Computed values

1. calcium pyroniobate (space group Fd-3m), ion: Cu, by: interstitial, directions: 1: a search for hops corrected in HSE06 (with a learned potential, which alone relaxed some or all structures) copper interstitial migration energy along the most favorable pathway (HSE06) 1.74 eV
2. SrSi<sub>4</sub>O<sub>9</sub> (space group P-6c2), ion: Cu, by: interstitial, directions: 1: a search for hops corrected in HSE06 (with a learned potential, which alone relaxed some or all structures) copper interstitial migration energy along the most favorable pathway (HSE06) 1.44 eV